Simulation summary

Within DFT (r2SCAN), the Ni-Pt-Cu compound Ni3Pt4Cu in Pmma, orthorhombic is found to have a maximum ρλ over the transport axes of 11.1 ×10⁻¹⁶ Ω m² and a spin polarisation of the current of 54 %.